First-principles data

Cu4Sc2As5 in #139 by DFT (r2SCAN) → interband ε2 (0.5 eV) 85, interband ε2 (0.75 eV) 32, interband ε2 (1 eV) 21, interband ε2 (1.25 eV) 19, interband ε2 (1.5 eV) 22, interband ε2 (2 eV) 16
La2Ir3ZnGe4 in P-4m2 by DFT (r2SCAN) → interband ε2 (0.5 eV) 66, interband ε2 (0.75 eV) 51, interband ε2 (1 eV) 30, interband ε2 (1.25 eV) 31, interband ε2 (1.5 eV) 21, interband ε2 (2 eV) 12
Ca2Cu3Ga4 in Fmmm by DFT (r2SCAN) → interband ε2 (3 eV) 8.8, interband ε2 (5 eV) 5.7
AlZn5Sr2 in #63 by DFT (r2SCAN) → interband ε2 (0.5 eV) 112, interband ε2 (0.75 eV) 64, interband ε2 (1 eV) 45, interband ε2 (1.25 eV) 25, interband ε2 (1.5 eV) 18, interband ε2 (2 eV) 16
1T-TaSe2 in P-3m1 by r2SCAN+rVV10 → interband ε2 (3 eV) 3.3, interband ε2 (5 eV) 10
BaPd2Al2 in I4/mmm by DFT (r2SCAN) → interband ε2 (3 eV) 4.0, interband ε2 (5 eV) 3.7
Ni3Lu2Si5 in #72 by DFT (r2SCAN) → interband ε2 (3 eV) 16, interband ε2 (5 eV) 11
Ga3PtSr2 in #194 by DFT (r2SCAN) → interband ε2 (0.5 eV) 64, interband ε2 (0.75 eV) 34, interband ε2 (1 eV) 30, interband ε2 (1.25 eV) 26, interband ε2 (1.5 eV) 25, interband ε2 (2 eV) 16
Mg3Zn2In2 in C2/m by DFT (r2SCAN) → interband ε2 (3 eV) 8.5, interband ε2 (5 eV) 1.3
EuGe2-type CaSi2 by DFT (r2SCAN) → interband ε2 (0.5 eV) 0.01, interband ε2 (0.75 eV) 0.75, interband ε2 (1 eV) 2.7, interband ε2 (1.25 eV) 4.8, interband ε2 (1.5 eV) 6.2, interband ε2 (2 eV) 15
Pb3NiZr5 in #193 by DFT (r2SCAN) → interband ε2 (0.5 eV) 64, interband ε2 (0.75 eV) 34, interband ε2 (1 eV) 25, interband ε2 (1.25 eV) 18, interband ε2 (1.5 eV) 18, interband ε2 (2 eV) 17
PtPd3Mg4 in #166 by DFT (r2SCAN) → interband ε2 (0.5 eV) 122, interband ε2 (0.75 eV) 28, interband ε2 (1 eV) 14, interband ε2 (1.25 eV) 9.9, interband ε2 (1.5 eV) 10, interband ε2 (2 eV) 9.4